Computed values

Crystal; Space group; Case; observed; Functional; Result
SrNiHf2O6; Cmcm, No. 63; -; -; r²SCAN+U; formation enthalpy -3.20 eV atom⁻¹
CaWO4; I41/a, No. 88; -; refractive index = 1.94 (at 420 nm), electronic permittivity = 3.75 (scheelite, along c), size of the birefringence = 0.016 (scheelite, single crystal, at 589 nm); r²SCAN shifted to the HSE06 gap; "RI (long-wavelength limit) 1.98; ε_inf 3.91; index of refraction n for 589 nm light 2.01; optical anisotropy Δn in the long-wavelength limit 0.042; double refraction for 589 nm light 0.045; Abbe value 38"
Al3BN4; Cm, No. 8; B 1s; -; HSE; binding energy relative to the valence band maximum 188.81 eV
Ca3SbN; Pm-3m, No. 221; -; -; r²SCAN; "Fröhlich α (electrons) 0.729; electron-polaron binding energy E_b 29 meV; polaron mass for electrons 0.30 m0; Frohlich coupling strength for holes 0.711; E_bind of the hole polaron 28 meV; hole-polaron mass m_pol 0.32 m0"